First-principles data

formula  symmetry  system  method  remark  result  measured
neodymium scandate (NdScO₃)  No. 62  -  DFT (r2SCAN)  -  phonon thermal conductivity κ_ph in the direction where it is highest, from the Boltzmann equation with r2SCAN at 300 K 5.58 W m-1 K-1  -
LiMgAlF6  P321  temperature: 300  DFT (r2SCAN)  -  phonon thermal conductivity κ_ph in the direction where it is highest, from the Boltzmann equation with r2SCAN at 300 K 5.92 W m-1 K-1; lattice contribution to the thermal conductivity at 300 K (directional average, single isotope per element, r2SCAN + BTE) 5.82 W m-1 K-1; four-phonon contribution to the total scattering rate of heat-carrying phonons at 300 K (BTE, r2SCAN) 6.0 %; phonon mean-free-path at a normalised accumulated thermal conductivity of 0.5 at 300 K (Peierls–Boltzmann equation, r²SCAN) 25.3 nm; lattice thermal conductivity κ_a at 300 K from r2SCAN BTE calculations 5.72 W m-1 K-1; κ_ph(300 K) parallel to b from the Peierls–Boltzmann equation at the r²SCAN level 5.72 W m-1 K-1  -
In₂TlKTeSe₃  No. 5  temperature: 300  r2SCAN+rVV10  -  phonon thermal conductivity κ_ph in the direction where it is highest, from the Boltzmann equation with r2SCAN at 300 K 0.93 W m-1 K-1; lattice contribution to the thermal conductivity at 300 K (directional average, single isotope per element, r2SCAN + BTE) 0.51 W m-1 K-1; four-phonon contribution to the total scattering rate of heat-carrying phonons at 300 K (BTE, r2SCAN) 29.0 %; phonon mean-free-path at a normalised accumulated thermal conductivity of 0.5 at 300 K (Peierls–Boltzmann equation, r²SCAN) 4.2 nm; lattice thermal conductivity κ_a at 300 K from r2SCAN BTE calculations 0.93 W m-1 K-1; κ_ph(300 K) parallel to b from the Peierls–Boltzmann equation at the r²SCAN level 0.27 W m-1 K-1  -
LiRbTe  No. 129  -  r2SCAN+rVV10  -  phonon thermal conductivity κ_ph in the direction where it is highest, from the Boltzmann equation with r2SCAN at 300 K 2.75 W m-1 K-1  -
Na₃TeF  No. 221  -  r2SCAN+rVV10  -  phonon thermal conductivity κ_ph in the direction where it is highest, from the Boltzmann equation with r2SCAN at 300 K 1.96 W m-1 K-1  -
chalcopyrite cadmium tin arsenide  No. 122  temperature: 300  DFT (r2SCAN)  without scattering by electrons  phonon thermal conductivity κ_ph in the direction where it is highest, from the Boltzmann equation with r2SCAN at 300 K 8.62 W m-1 K-1; lattice contribution to the thermal conductivity at 300 K (directional average, single isotope per element, r2SCAN + BTE) 8.70 W m-1 K-1; lattice thermal conductivity κ_a at 300 K from r2SCAN BTE calculations 8.62 W m-1 K-1; κ_ph(300 K) parallel to b from the Peierls–Boltzmann equation at the r²SCAN level 8.62 W m-1 K-1; c-axis lattice thermal conductivity at 300 K from the Boltzmann transport equation with r2SCAN 8.55 W m-1 K-1  thermal conductivity = 4 W/(m K) (chalcopyrite, 300 K), thermal conductivity = 4 W/(m K) (298 K)
Ga₃In₂SmO₉  No. 185  temperature: 300  DFT (r2SCAN)  -  phonon thermal conductivity κ_ph in the direction where it is highest, from the Boltzmann equation with r2SCAN at 300 K 13.36 W m-1 K-1; lattice contribution to the thermal conductivity at 300 K (directional average, single isotope per element, r2SCAN + BTE) 11.66 W m-1 K-1; four-phonon contribution to the total scattering rate of heat-carrying phonons at 300 K (BTE, r2SCAN) 5.0 %; phonon mean-free-path at a normalised accumulated thermal conductivity of 0.5 at 300 K (Peierls–Boltzmann equation, r²SCAN) 97.0 nm; lattice thermal conductivity κ_a at 300 K from r2SCAN BTE calculations 10.49 W m-1 K-1; κ_ph(300 K) parallel to b from the Peierls–Boltzmann equation at the r²SCAN level 10.49 W m-1 K-1  -
Al₂SbP  No. 122  -  r2SCAN+rVV10  -  phonon thermal conductivity κ_ph in the direction where it is highest, from the Boltzmann equation with r2SCAN at 300 K 32.55 W m-1 K-1  -